DFT results

| Compound | Symmetry | Method | Remark | Result |
|---|---|---|---|---|
| La3YNi14 | R3m | r²SCAN | another spin order may be lower | total spin moment per formula unit 2.94 μB |
| PtMn3B2 | Fmm2 | r²SCAN | another spin order may be lower | net moment 9.84 μB/formula unit |